crystal, symmetry, system, theory, remark, solution energy at the solubility limit [eV], volume change ΔV [Å³ per solute atom]
L10 NiPt, P4/mmm, Se as a dilute alloying solute, DFT (r2SCAN), it replaces Pt, 1.52, 2.9